First-principles data

## sylvanite AuAgTe4, (21-2) slab
r2SCAN+rVV10 results
surface energy: 0.5 J/m²

## tetragonal CuCo14 (P42/mnm), (210) slab
DFT (r2SCAN) results
surface energy: 2.4 J/m²

## tetragonal ScYN2 (I41/amd), (110) slab, 9.9 Å film
r2SCAN+D3(BJ)-ATM results
surface energy: 2.5 J/m²

## tetragonal AlCdMgLiTe4 (I-4), (102) slab
r2SCAN+rVV10 results
surface energy: 0.5 J/m²